Computed values

AuCrTe2 (space group R-3m) by r2SCAN with spin-orbit coupling, self-consistent → K (self-consistent r2SCAN+SOC) 0.32 MJ/m³, magnetocrystalline anisotropy energy per magnetic site in r2SCAN with self-consistent spin-orbit coupling 0.230 meV
Ir<sub>2</sub>RhMn<sub>5</sub> (space group Cmmm) by r2SCAN with spin-orbit coupling, self-consistent → K (self-consistent r2SCAN+SOC) 7.11 MJ/m³, magnetocrystalline anisotropy energy per magnetic site in r2SCAN with self-consistent spin-orbit coupling 0.982 meV